When SmRu$_2$Si$_2$ (samarium ruthenium silicide) (No. 139) is calculated with r2SCAN, the shear modulus is 88.0 GPa, the Young's modulus is 221 GPa, the Poisson ratio is 0.26, the density is 8.01 g/cm³, the hydrostatic bulk modulus is 149 GPa and the universal anisotropy index is 0.23.